DFT results

[r2SCAN] Mg2TiAu3 in P4/mmm: DOS(EF) = 0.45 per eV per atom
[r2SCAN] Ba2LaGaS5 in Pnma: volume per atom = 27 Å³/atom
[r2SCAN+U] CrV3O8 in Cm: Cr magnetic moment = 2.31 Bohr magnetons
[PET-MAD-S 1.6 (machine-learned potential)] ordered In0.8Ga0.2P0.2Sb0.8 in R3m (remark: without LO-TO splitting): maximum zone-center phonon frequency (no LO-TO splitting) = 300 cm⁻¹